CSn7 (P-43m)
functional: DFT-PBEsol
unit cell volume (Z = 1): 234.5 Å³
volume per atom: 29.31 Å³

CoRuSc4 (P4/mmm)
functional: DFT-PBEsol
cell volume (6 atoms): 113.1 Å³

ordered SnZr0.5Ti0.5O3 (P4mm)
functional: DFT-PBEsol
unit cell volume: 134.8 Å³
number of atoms in the cell: 10
volume per atom: 13.48 Å³

CsH2K (R3m)
functional: MACE-MPA-0+D3(BJ) (machine-learned potential)
cell volume (hexagonal axes): 307.3 Å³
number of formula units Z: 3

tetracalcium trialuminate (I-43m)
functional: DFT (LDA)
unit-cell volume (46 atoms): 660.0 Å³

HfS8SnZr2 (Cm)
functional: PBE+D3(BJ)
volume of the conventional unit cell: 529.7 Å³
number of atoms in the cell: 24
volume per atom: 22.07 Å³

ordered In0.5Al0.5As0.25Sb0.75 (P3m1)
functional: PET-MAD-S 1.6+D3(BJ) (machine-learned potential)
unit cell volume (8 atoms): 240.1 Å³

Bi2NiY5 (Pnma)
functional: DFT-PBEsol
unit cell volume (32 atoms): 851.2 Å³

Ga4Ta (Im-3m)
functional: DFT-r2SCAN
volume of the unit cell: 217.2 Å³
number of atoms in the cell: 10
volume per atom: 21.72 Å³

NbSi8VW2 (P4/mmm)
functional: LAK
unit cell volume (Z = 1): 164.0 Å³

TiVWCo (Imm2)
functional: r²SCAN+rVV10
volume of the unit cell: 108.1 Å³
number of atoms in the cell: 8

FeNaO4Sn (P2_1/c)
functional: r²SCAN+U
unit-cell volume: 630.0 Å³
number of atoms in the cell: 56

Ge11Sn3 (Cm)
functional: GFN1-xTB (tight binding)
unit cell volume (Z = 2): 722.7 Å³
volume per atom: 25.81 Å³

LiZrPtIn (P4/nmm)
functional: DFT-PBEsol
unit cell volume (Z = 2): 144.2 Å³

Hg3Mg2Se7Zn2 (P1)
functional: DFT-HSE06
unit-cell volume (Z = 1): 372.7 Å³

CdPd2Pt2 (Immm)
functional: PET-OMat-S (machine-learned potential)
unit cell volume (Z = 2): 162.3 Å³
volume per atom: 16.23 Å³

CuO7V3 (R-3)
functional: PBE+U
unit-cell volume (hexagonal axes): 772.9 Å³
number of atoms in the cell: 66
volume per atom: 11.71 Å³

ErGaO3 (P6_3cm)
functional: DFT-r2SCAN
volume of the conventional unit cell: 360.6 Å³
number of formula units Z: 6
volume per atom: 12.02 Å³

CoFeSi (Pnma)
functional: DFT-PBE
conventional cell volume (12 atoms): 131.8 Å³

CrNiS2 (R3m)
functional: r²SCAN+rVV10
conventional cell volume (hexagonal axes, 12 atoms): 184.7 Å³

AlInIr2Zr2 (P-6m2)
functional: PET-OMAD-S (machine-learned potential)
unit cell volume: 104.1 Å³
number of formula units Z: 1
volume per atom: 17.35 Å³

Cu3Au-type Ni3Pt
functional: DFT-PBE
unit-cell volume (4 atoms): 48.79 Å³

clinopyroxene MgGeO3 (C2/c)
functional: DFT-PBE
unit cell volume: 455.7 Å³
number of formula units Z: 8

N15V14 (P-6m2)
functional: DFT-r2SCAN
unit cell volume (29 atoms): 246.2 Å³